## α-diplatinum silicide
r²SCAN results
plasma frequency: 7.36 eV
rms Fermi velocity ⟨v_F²⟩^(1/2): 11.6 ×10⁵ m/s
ρ·λ: 10.9 ×10⁻¹⁶ Ω m²
smallest intraband plasma frequency: 6.21 eV
maximum Drude plasma frequency: 9.22 eV
ρλ along the most favorable axis: 6.42 ×10⁻¹⁶ Ω m²

## trigonal Rb3Na2ScF9 (P-3m1, trigonal)
r²SCAN results
plasma frequency: 0.59 eV
rms Fermi velocity ⟨v_F²⟩^(1/2): 0.82 ×10⁵ m/s
ρ·λ: 143 ×10⁻¹⁶ Ω m²
smallest intraband plasma frequency: 0.02 eV
maximum Drude plasma frequency: 0.73 eV
ρλ along the most favorable axis: 95.1 ×10⁻¹⁶ Ω m²